First-principles data

* Ta5Ru [Cmmm], uniaxial strain ∥ [100]: +1.5%: PBEsol lowest ω_opt(Γ) (< 0 if imaginary) 104.7 cm^-1
* amorphous Sb17Ge5Se58Te20: r²SCAN+rVV10 (remark: a learned potential made the glass; this method failed its lab check; its conductivities tend to be low) Allen-Feldman thermal conductivity at 100 K 0.136 W/(m K), Allen-Feldman thermal conductivity at 150 K 0.142 W/(m K), Allen-Feldman thermal conductivity at 200 K 0.145 W/(m K), Allen-Feldman thermal conductivity at 250 K 0.146 W/(m K), Allen-Feldman thermal conductivity at 400 K 0.147 W/(m K), Allen-Feldman thermal conductivity at 500 K 0.147 W/(m K)
* Cs2PtP2 [Cmcm]: LDA lowest ω_opt(Γ) (< 0 if imaginary) 40.50 cm^-1
* SrPdCuZn [R3m]: r2SCAN (remark: metallic, and in good metals electrons carry most of the heat) electronic part of the thermal conductivity at room temperature derived from the electrical resistivity via the W–F law 60 W/(m K), bulk/shear modulus ratio 2.27, longitudinal wave velocity 3.81 km s⁻¹, transverse sound velocity 2.01 km s⁻¹, average sound velocity 2.24 km s⁻¹, θ_Debye 241 K, κph,min 0.56 W/(m K)
* MgLaScCd [F-43m]: rSCAN density of states N(E) averaged over approximately EF ± 0.2 eV 1.130 states/eV per atom, mean Fermi speed 2.634 10⁵ m/s
* Y3Cu2Al(110) surface [P4/mmm], 4.9 Å thick: SevenNet-0 (machine-learned potential) surface formation energy 0.77 J/m^2
* K2Sb2SeTe3 [P1], Bi incorporated on the Te sublattice (site 2 of 3), substitution level 1/12: r²SCAN+D3(BJ)-ATM net spin magnetization integrated over the cell 1 μB, largest single-site spin moment (m_max) 0.414 μB
* LaMg3Ir2 [C2/m]: r2SCAN per-atom electron population of the occupied La(5d) states 2.3, La 5d-band center vs. EF (occupied states) -2.47 eV, per-atom electron population of the occupied La(4f) states 0.2, La 4f-band center vs. EF (occupied states) -1.76 eV, per-atom electron population of the occupied Ir(5d) states 8.5, Ir 5d-band center vs. EF (occupied states) -2.27 eV
* Cu6AuSn [P-6m2]: LAK calculated bandgap energy 0.00 eV
* strontium chromate (SrCrO4) [I4_1/a], interstitial H: r²SCAN with HSE06 band edges zero-phonon line (ZPL) for hole capture at q = 0 2.61 eV, structural relaxation energy after a defect of charge 0 captures a hole 0.92 eV, luminescence peak if a centre of charge 0 captures a hole radiatively 1.68 eV, free-to-bound emission linewidth at room temperature (hole capture in charge state 0) 0.67 eV
* Nb6PdGa [Pm-3]: r2SCAN saturation magnetisation μ_0M_s 0.14 T, P(EF) 16 %
* Mg5AgIn2Ga2 [P4/mbm]: r2SCAN worst-axis resistivity scaling figure of merit ρ0 × λ 20.5 ×10⁻¹⁶ Ω m²
* Na3GaS3 [P2_1/c]: r2SCAN √⟨u_a²⟩ of S at 298 K 0.155 angstrom, root-mean-square displacement of sulfur atoms along b at 298 K 0.135 angstrom, u_rms,∥c(S, 298 K) 0.158 angstrom
* InGa3AlSb5 [R3m], ε_biax = -1% in the (0001) plane: PET-OMat-S (machine-learned potential) lowest ω_opt(Γ) (< 0 if imaginary) 29.13 cm^-1
* Sc2SbSe [R-3m]: MACE-MPA-0 (machine-learned potential) C44 60.17 GPa, Poisson's ratio (Hill) 0.235, longitudinal sound speed in the polycrystalline material 4.777 km s⁻¹, transverse acoustic velocity vT in polycrystalline form 2.810 km s⁻¹, θD from elastic constants 326.2 K
* CrWN2 [Cm], ε_biax = -0.75% in the (001) plane: LDA calculated bandgap energy 0.00 eV
* CaCo3Ga2 [P6/mmm]: r2SCAN Ga quadrupolar coupling constant CQ (absolute value) 48.1 MHz, highest-frequency Ga NQR line 24.0 MHz
* ScBi3Se4Cl4 [Cm]: HSE06+D3(BJ) calculated bandgap energy 2.24 eV
* Ca3Mg2RuO3 [P4/nmm]: r²SCAN+rVV10 density 4.02 g/cm^3, formation energy ΔEcp relative to the most competing phases 81 meV atom⁻¹, cohesion energy 4.97 eV/atom, density of states at the Fermi level 0.20 per eV per atom
* zinc germanate (Zn2GeO4) [R-3]: RPBE formation energy from the elements -1.44 eV/atom
* GeSi3 [Pmma], uniaxial strain ∥ [100]: +1%: Tersoff (force field) volume per atom 20.7 Å3/atom
* BaAg2SiTe2S2 [C2]: r²SCAN+rVV10 average Bader volume of Ag 22.3 Å^3, average Bader volume of Ba 27.9 Å^3, average Bader volume of Si 9.8 Å^3, average Bader volume of Te 37.9 Å^3, average Bader volume of S 28.5 Å^3
* Sn3Pt/amorphous HfO2 stack: r²SCAN with HSE06 band edges (remark: a learned potential made the glass; doubtful) p-SBH 3.597 eV
* CaCuAs [P6_3/mmc]: r2SCAN formation energy from the elements -0.95 eV/atom